Simulation summary

Task: estimate the r2SCAN result for Pd₂AuGa₈ (C2/m, No. 12).
Answer: ΔE_hull 74 meV atom⁻¹, crystal binding energy relative to isolated atoms 3.36 eV atom⁻¹, N(E_F) 0.18 per eV per atom, band-structure Sommerfeld coefficient γ_band 4.6 mJ/(mol K²), volumetric mass density 8.88 g/cm3 and ΔE_f with SOC -0.241 eV atom⁻¹